Computed values

| formula | space group | method | colour CIELAB (L*) | colour CIELAB (a*) | colour CIELAB (b*) | colour CIELAB (C*) |
|---|---|---|---|---|---|---|
| CaY2Te3 | Immm | r²SCAN+rVV10 | 39 | 11 | -13 | 17 |
| ZrTa2Ga | Cmcm | r2SCAN | 76 | 0.00 | 5 | 5 |